Computed values

We ran r2SCAN+U+rVV10 on TlVAsI6 [P312] and found that its electron effective mass is 0.77 electron masses.

When hole carriers in TlCuHfSe3 [Cmcm] is calculated with HSE06 + SOC, the Seebeck coefficient at 900 K (doping 1e+18 per cm³) is 594 μV/K, the Seebeck coefficient at 900 K (doping 1e+19 per cm³) is 414 μV/K, the Seebeck coefficient at 900 K (doping 1e+20 per cm³) is 221 μV/K and the Seebeck coefficient at 900 K (doping 1e+21 per cm³) is 82 μV/K.

We ran HSE06 on interstitial Ag (Ag_i) in amorphous WO3 (site-averaged) (remark: this method failed its lab check; a learned potential made the glass; the carrier often lies away from the defect) and found that its transition level above valence band (+3/+2) is 1.48 eV, its transition level below conduction band (+3/+2) is 2.29 eV, its transition level above valence band (+1/0) is 3.31 eV, its transition level below conduction band (+1/0) is 0.45 eV, its transition level above valence band (0/-1) is 3.49 eV and its transition level below conduction band (0/-1) is 0.28 eV.

When CrHBr4 [C2/c] is calculated with r2SCAN+U+rVV10, the quadrupole coupling size (H) is 0.032 MHz and the highest NQR line (H) is 0.025 MHz.

We ran r2SCAN on Mg4Pt5In [P4/mmm] and found that its electrons per atom (filled shells, Pt 5d) is 9.3, its band centre from the Fermi level (filled shells, Pt 5d) is -3.42 eV, its electrons per atom (filled shells, In 5s) is 1.0, its band centre from the Fermi level (filled shells, In 5s) is -7.30 eV, its electrons per atom (filled shells, In 5p) is 2.3 and its band centre from the Fermi level (filled shells, In 5p) is -4.79 eV.

When C18H20N6O10 [C2] is calculated with r2SCAN+rVV10 shifted to the HSE06 gap, the theoretical onset above band gap is 0.17 eV, the onset of direct absorption at 10 per μm is 3.05 eV, the direct absorption at 589 nm is 0.00 per μm and the efficiency of an ideal solar cell 0.5 μm thick by direct absorption is 3.7 %.

When Pb5S2Br6 [C2/m] is calculated with r2SCAN+rVV10, the electron mass (along b) is 0.24 m_e, the electron mass (along a) is 0.59 m_e and the electron mass (normal to the ab plane) is 13 m_e.

When Ni6RuPt5 [Immm] is calculated with r2SCAN, the mean Bader charge (Ni) is 0.37 e, the mean Bader charge (Ru) is 0.19 e and the mean Bader charge (Pt) is -0.48 e.

When P63/mmc Re(10-10) on I4/mmm Sr3Ti2O7(001) is calculated with r2SCAN+rVV10 with HSE06 band edges (remark: this method failed a lab check: a barrier's change between two metals on one substrate), the electron barrier is 0.138 eV and the hole barrier is 3.31 eV.

When ScZr3 [Imm2] is calculated with r2SCAN, the nearest neighbours (Sc–Zr) is 3.17 Å and the nearest neighbours (Zr–Zr) is 3.17 Å.

We ran r2SCAN on Nb3W2B6 [Cmmm] and found that its states at the Fermi level is 0.34 per eV per atom.

When Ca (100) on CaSe (100) is calculated with r2SCAN+rVV10 with HSE06 band edges (remark: this method failed a lab check: a barrier's change between two metals on one substrate), the electron barrier is 0.20 eV and the hole barrier is 2.65 eV.

We ran r2SCAN+rVV10 on CaEuH2I2 [P4mm] and found that its site moments (Eu) is 6.69 μB.

We ran r2SCAN+rVV10 with HSE06 band edges on a H monovacancy (V_H) in C11H10Cu2I2N2S [P-1] (Wyckoff site 2i, x = 0.02, y = 0.3, z = 0.03) (remark: further charges may be stable) and found that its zero phonon line (electron capture at charge 0) is 1.47 eV, its relaxation energy (electron capture at charge 0) is 1.42 eV, its mean phonon energy (electron capture at charge 0) is 56 meV and its classical barrier to nonradiative capture (electron capture at charge 0) is 0.00 eV.

When Heusler MnCu2Sb is calculated with SevenNet-l3i5 (machine-learned potential), the volume is 16 Å³ per atom.

When TiIr3 (110)/LaRhO3 (100) is calculated with r2SCAN+rVV10 (remark: this method failed a lab check: work of separation), the work of separation is 3.23 J/m².

We ran r2SCAN on Ho2CoGe2 [C2/m] and found that its volume is 19 Å³ per atom.

We ran r2SCAN on ScNi4Al8 [I4/mmm] and found that its shear modulus is 93.3 GPa, its Young's modulus is 229 GPa, its Poisson ratio is 0.23, its density is 4.60 g/cm³, its hydrostatic bulk modulus is 139 GPa and its universal anisotropy index is 0.17.

When C28H36S2 [P-1] is calculated with r2SCAN+rVV10, the volume is 8 Å³ per atom.

We ran r2SCAN on YGa2Bi [P4/mmm] and found that its permittivity at 633 nm (ε1) is -19 and its permittivity at 633 nm (ε2) is 28.

When CdTl2Cl2 [I4/mmm] is calculated with LDA, the mean electronic relative permittivity is 5.070 and the long-wavelength refractive index (mean over directions) is 2.252.

When NdNiGe3 [Cmmm] is calculated with r2SCAN, the formation energy is -0.6 eV per atom.

When Si [Ia-3] is calculated with r2SCAN, the plasma frequency is 0.61 eV, the rms Fermi velocity is 2.53 ×10⁵ m/s and the resistivity times mean free path is 361 ×10⁻¹⁶ Ω m².

We ran r2SCAN on Cu2MnGeTe2S2 [C2] and found that its formation energy is -0.4 eV per atom.